DFT results

With r²SCAN, we obtain for La3Ga (P21/m) an interband part of Im ε(ω) at a photon energy of 0.5 eV of 97, an interband part of Im ε(ω) at a photon energy of 0.75 eV of 68, an interband part of Im ε(ω) at a photon energy of 1 eV of 47, an interband part of Im ε(ω) at a photon energy of 1.25 eV of 40, an interband part of Im ε(ω) at a photon energy of 1.5 eV of 34 and an interband part of Im ε(ω) at a photon energy of 2 eV of 25.
With r²SCAN, we obtain for IrMo₂Nb₃ (Cmmm, no. 65) an interband part of Im ε(ω) at a photon energy of 0.5 eV of 70, an interband part of Im ε(ω) at a photon energy of 0.75 eV of 53, an interband part of Im ε(ω) at a photon energy of 1 eV of 58, an interband part of Im ε(ω) at a photon energy of 1.25 eV of 55, an interband part of Im ε(ω) at a photon energy of 1.5 eV of 55 and an interband part of Im ε(ω) at a photon energy of 2 eV of 38.
Calculations on BiSn₄In (C2/m, no. 12) with r²SCAN yield an interband part of Im ε(ω) at a photon energy of 3 eV of 9.1 and an interband part of Im ε(ω) at a photon energy of 5 eV of 2.4.
With r²SCAN, we obtain for Ni₄CaAsP₂ (P4/mmm, no. 123) an interband part of Im ε(ω) at a photon energy of 3 eV of 10 and an interband part of Im ε(ω) at a photon energy of 5 eV of 7.5.
With r²SCAN, we obtain for Al₂Ni₃La (P6/mmm, no. 191) an interband part of Im ε(ω) at a photon energy of 3 eV of 13 and an interband part of Im ε(ω) at a photon energy of 5 eV of 10.
With r2SCAN+rVV10, we obtain for ScZr4Te8 (R-3m) an interband part of Im ε(ω) at a photon energy of 3 eV of 5.7 and an interband part of Im ε(ω) at a photon energy of 5 eV of 8.3.
With r²SCAN, we obtain for RuZr₅Sb₂ (I4/mcm, no. 140) an interband part of Im ε(ω) at a photon energy of 0.5 eV of 77, an interband part of Im ε(ω) at a photon energy of 0.75 eV of 43, an interband part of Im ε(ω) at a photon energy of 1 eV of 39, an interband part of Im ε(ω) at a photon energy of 1.25 eV of 25, an interband part of Im ε(ω) at a photon energy of 1.5 eV of 20 and an interband part of Im ε(ω) at a photon energy of 2 eV of 15.
Calculations on Ti₆NiN₃ (P2₁/m, no. 11) with r²SCAN yield an interband part of Im ε(ω) at a photon energy of 3 eV of 14 and an interband part of Im ε(ω) at a photon energy of 5 eV of 8.3.
Calculations on Mg9In2Al (P4/mmm) with r²SCAN yield an interband part of Im ε(ω) at a photon energy of 3 eV of 5.8 and an interband part of Im ε(ω) at a photon energy of 5 eV of 0.98.
With r2SCAN+rVV10, we obtain for InMgAg₂Se₄ (I-4, no. 82) an interband part of Im ε(ω) at a photon energy of 3 eV of 3.8 and an interband part of Im ε(ω) at a photon energy of 5 eV of 6.7.
With r²SCAN, we obtain for Pd₄Hf₃Sc (Pm, no. 6) an interband part of Im ε(ω) at a photon energy of 0.5 eV of 80, an interband part of Im ε(ω) at a photon energy of 0.75 eV of 50, an interband part of Im ε(ω) at a photon energy of 1 eV of 31, an interband part of Im ε(ω) at a photon energy of 1.25 eV of 27, an interband part of Im ε(ω) at a photon energy of 1.5 eV of 22 and an interband part of Im ε(ω) at a photon energy of 2 eV of 17.
With r²SCAN, we obtain for In₂Rh₄MgY (P4/mmm, no. 123) an interband part of Im ε(ω) at a photon energy of 3 eV of 12 and an interband part of Im ε(ω) at a photon energy of 5 eV of 6.4.
With r²SCAN, we obtain for Sc₂Y₂O (P4/mmm, no. 123) an interband part of Im ε(ω) at a photon energy of 0.5 eV of 48, an interband part of Im ε(ω) at a photon energy of 0.75 eV of 30, an interband part of Im ε(ω) at a photon energy of 1 eV of 31, an interband part of Im ε(ω) at a photon energy of 1.25 eV of 23, an interband part of Im ε(ω) at a photon energy of 1.5 eV of 15 and an interband part of Im ε(ω) at a photon energy of 2 eV of 11.
With r²SCAN, we obtain for PtPd₂Fe (P4/mmm, no. 123) an interband part of Im ε(ω) at a photon energy of 0.5 eV of 47, an interband part of Im ε(ω) at a photon energy of 0.75 eV of 45, an interband part of Im ε(ω) at a photon energy of 1 eV of 42, an interband part of Im ε(ω) at a photon energy of 1.25 eV of 43, an interband part of Im ε(ω) at a photon energy of 1.5 eV of 39 and an interband part of Im ε(ω) at a photon energy of 2 eV of 33.
Calculations on Zn₃Au₂Ca (P6/mmm, no. 191) with r²SCAN yield an interband part of Im ε(ω) at a photon energy of 3 eV of 4.2 and an interband part of Im ε(ω) at a photon energy of 5 eV of 5.4.
Calculations on Al₅Ni₃Y₂ (Cmc2₁, no. 36) with r²SCAN yield an interband part of Im ε(ω) at a photon energy of 3 eV of 12 and an interband part of Im ε(ω) at a photon energy of 5 eV of 7.5.
With r²SCAN, we obtain for CuPtSr (Imma, no. 74) an interband part of Im ε(ω) at a photon energy of 3 eV of 10 and an interband part of Im ε(ω) at a photon energy of 5 eV of 5.2.
Calculations on In₂Rh₃Sb (Cmcm, no. 63) with r²SCAN yield an interband part of Im ε(ω) at a photon energy of 0.5 eV of 76, an interband part of Im ε(ω) at a photon energy of 0.75 eV of 41, an interband part of Im ε(ω) at a photon energy of 1 eV of 31, an interband part of Im ε(ω) at a photon energy of 1.25 eV of 26, an interband part of Im ε(ω) at a photon energy of 1.5 eV of 23 and an interband part of Im ε(ω) at a photon energy of 2 eV of 16.
Calculations on InCu₅Sc₁₂ (Immm, no. 71) with r²SCAN yield an interband part of Im ε(ω) at a photon energy of 0.5 eV of 61, an interband part of Im ε(ω) at a photon energy of 0.75 eV of 56, an interband part of Im ε(ω) at a photon energy of 1 eV of 40, an interband part of Im ε(ω) at a photon energy of 1.25 eV of 33, an interband part of Im ε(ω) at a photon energy of 1.5 eV of 28 and an interband part of Im ε(ω) at a photon energy of 2 eV of 14.
With r²SCAN, we obtain for Sn₃CoLa (I4mm, no. 107) an interband part of Im ε(ω) at a photon energy of 0.5 eV of 53, an interband part of Im ε(ω) at a photon energy of 0.75 eV of 28, an interband part of Im ε(ω) at a photon energy of 1 eV of 37, an interband part of Im ε(ω) at a photon energy of 1.25 eV of 38, an interband part of Im ε(ω) at a photon energy of 1.5 eV of 29 and an interband part of Im ε(ω) at a photon energy of 2 eV of 23.
With r²SCAN, we obtain for Al₅GaTi₂ (Pbam, no. 55) an interband part of Im ε(ω) at a photon energy of 0.5 eV of 65, an interband part of Im ε(ω) at a photon energy of 0.75 eV of 31, an interband part of Im ε(ω) at a photon energy of 1 eV of 22, an interband part of Im ε(ω) at a photon energy of 1.25 eV of 15, an interband part of Im ε(ω) at a photon energy of 1.5 eV of 12 and an interband part of Im ε(ω) at a photon energy of 2 eV of 15.
Calculations on Ta4GaAlB2 (P-6m2) with r²SCAN yield an interband part of Im ε(ω) at a photon energy of 3 eV of 14 and an interband part of Im ε(ω) at a photon energy of 5 eV of 11.
Calculations on Zn₃Pd₄Zr (R-3m, no. 166) with r²SCAN yield an interband part of Im ε(ω) at a photon energy of 0.5 eV of 69, an interband part of Im ε(ω) at a photon energy of 0.75 eV of 47, an interband part of Im ε(ω) at a photon energy of 1 eV of 26, an interband part of Im ε(ω) at a photon energy of 1.25 eV of 19, an interband part of Im ε(ω) at a photon energy of 1.5 eV of 12 and an interband part of Im ε(ω) at a photon energy of 2 eV of 15.
With r²SCAN, we obtain for Mg2PtZn (Cmcm) an interband part of Im ε(ω) at a photon energy of 3 eV of 8.1 and an interband part of Im ε(ω) at a photon energy of 5 eV of 4.7.